Simulation summary

DFT-PBEsol gives Pd4GeSi (P4mm, no. 99) a volume of 14.7 Å³ per atom.
DFT-r2SCAN predicts that the (0 0 1) facet of V2P5O16 (P2/c, no. 13) (outermost layer O, subsurface PO) has a surface energy of 0.76 J/m².